First-principles data

lanthanum rhodate (space group No. 62) | r2SCAN | band gap at 300 K in r2SCAN 0.64 eV [experiment: band gap = 1.35 eV]